According to r2SCAN+D4, Zn3Te2I2 (P-4m2) has an electron effective mass of 0.20 electron masses.